DFT results

We ran r²SCAN on GeH₂SI₂ in No. 36 and found that its band gap Eg neglecting spin-orbit coupling (r2SCAN) is 1.55 eV.

When C₆H₈MnO₄ in No. 15 is calculated with r2SCAN+rVV10, the net magnetic moment μ is 0.00 μB/atom.

When Zn4B2O7 in C2 is calculated with HSE06, the calculated smallest direct gap is 3.77 eV and the calculated fundamental gap including spin–orbit effects is 3.77 eV.

When Rb₃SeF₇ in No. 127 is calculated with r²SCAN, the VB1–VB2 splitting is 0.00 eV.

We ran HSE06+SOC on holes in KF in Fm-3m (remark: The holes are so heavy that they may hop rather than move in bands, which the calculation assumes) and found that its highest power factor normalised by the relaxation time at room temperature is 42 ×10¹⁰ W/(m K² s), its highest power factor normalised by the relaxation time at 600 K is 53 ×10¹⁰ W/(m K² s) and its highest power factor normalised by the relaxation time at 900 K is 50 ×10¹⁰ W/(m K² s).

We ran r²SCAN on ordered ScIn₀.₅Al₀.₅ in No. 139 and found that its lightness (L*) is 75, its colour parameter a* is 1, its CIELAB b* (+ yellow, − blue) is 0.00 and its C*ab is 1.

When orthorhombic CdP₂ is calculated with r²SCAN, the dω_max/dP is 6.5 cm-1/GPa, the Grueneisen coefficient of the highest-lying vibrational mode is 0.87, the minimum mode Grüneisen parameter γ_min (ω ≥ 50 cm-1) is -0.8 and the elastic bulk modulus is 62 GPa.

We ran r²SCAN on ZrBaN₂ in No. 129 and found that its phonon thermal conductivity κph in the direction where it is highest, from the Boltzmann equation with r2SCAN at room temperature is 5.69 W/mK.

We ran Boltzmann equation in PET-MAD, on a structure that the potential relaxed and DFT didn't on Ga₂CdSiSb₄ in No. 121 (temperature: 300) and found that its wave-like tunneling fraction of κL at room temperature from the Boltzmann transport equation with a machine learning potential is 0.70 %, its proportion of heat-carrying phonon scattering due to 4-phonon interactions at room temperature (Peierls-Boltzmann equation, machine-learning force field) is 13.5 %, its MFP below which phonons contribute 50% of κ_lat at room temperature (ML potential, BTE) is 365.3 nm, its MLIP lattice thermal conductivity in the a direction at room temperature from the phonon BTE is 13.48 W/mK, its MLIP-based phonon thermal conductivity in the b direction at room temperature from Boltzmann transport theory is 13.48 W/mK and its κL along c at room temperature (MLIP-BTE) is 12.98 W/mK.

When a nearest-neighbor Nb_Hf–F_O pair in monoclinic HfO₂ is calculated with PBE0, the transition level ε(2+/+) measured from the VBM is 3.77 eV and the transition level ε(+/0) measured from the VBM is 4.48 eV.

We ran r²SCAN on Al₄Gd₄O₁₁ in No. 1 and found that its elastic tensor component C44 is 146 GPa, its elastic tensor component C55 is 138 GPa, its elastic tensor component C66 is 92.9 GPa, its elastic tensor component C14 is 2.7 GPa, its elastic tensor component C15 is -2.7 GPa and its elastic tensor component C16 is 10.6 GPa.

When PbRu₂Ce₆ in No. 12 is calculated with r²SCAN, the volume per atom is 26.0 Å3/atom.

When RbYSe₂O₆ in No. 62 is calculated with r²SCAN, the maximum phonon frequency is 885 1/cm, the ωLO,max at Γ is 885 1/cm, the DOS-weighted average phonon frequency ωav is 324 1/cm, the Debye temperature θD from the average phonon frequency is 621 K, the largest frequency gap in the phonon band structure is 217 1/cm and the zero-point vibrational energy is 60.2 meV per atom.

We ran r²SCAN on PtCa₂Si₂ in No. 127 and found that its volume per atom is 19.8 Å3/atom.

We ran r2SCAN+U on IrNiF₆ in No. 163 and found that its elastic tensor component C11 is 86.8 GPa, its elastic tensor component C12 is 37.9 GPa, its elastic tensor component C13 is 50.6 GPa, its elastic tensor component C33 is 114 GPa, its elastic tensor component C44 is 49.5 GPa and its elastic tensor component C15 is 1.9 GPa.

We ran r²SCAN on ZnRhV in No. 129 and found that its lowest zone-center optical phonon frequency (negative if imaginary) is 103.5 1/cm.

When ThSF2 in Pmmn is calculated with r²SCAN, the electron effective mass me* along the b direction is 2.3 mₑ, the electron m* (∥ a) is 6.0 mₑ and the electron effective mass along c is 8.0 mₑ.

When MgUSr₂O₆ in No. 225 is calculated with LDA+U, the hole effective mass mh* harmonically averaged over directions is 3.074 mₑ.

We ran r2SCAN+rVV10 on HgAsP in No. 160 and found that its shear modulus G is 15 GPa and its Young's modulus E is 39 GPa.

We ran r²SCAN on TaCoRuIn in F-43m and found that its E_form is -0.23 eV atom⁻¹.

When Sc₃Y₄S₈ in No. 12 is calculated with r²SCAN, the imaginary part of the interband dielectric function at 0.5 eV is 13, the imaginary part of the interband dielectric function at 0.75 eV is 8.3, the imaginary part of the interband dielectric function at 1 eV is 4.0, the imaginary part of the interband dielectric function at 1.25 eV is 2.4, the imaginary part of the interband dielectric function at 1.5 eV is 1.6 and the imaginary part of the interband dielectric function at 2 eV is 1.2.

When Al₂Si₂O₇ in No. 15 (at 300 K) is calculated with r²SCAN, the third- to second-order force ratio F3/F2 in percent at classical thermal displacements is 12, the percentage contribution of four-phonon processes to the scattering of heat-carrying phonons is 8 and the coherences' conductivity κC as a percentage of total lattice thermal conductivity is 3.

We ran r2SCAN+U on CrMn₂NaCl₈ in No. 10 and found that its distance to the convex hull is 57 meV per atom and its volumetric mass density is 2.89 g/cc.

When C₆H₁₄Fe₂N₄O₄Te₂ in No. 2 is calculated with HSE06+D3, the calculated smallest valence-to-conduction band gap at the same k-point is 2.276 eV and the hole effective mass mh* harmonically averaged over directions is 1.794 mₑ.